B2 iron rhodium, double counting: fixed, kelvin: 600 by r²SCAN+DMFT at 600 K with a fixed double counting => S²σ (paramagnetic, DMFT, T = 600 K) 0.1 μW/(cm K²)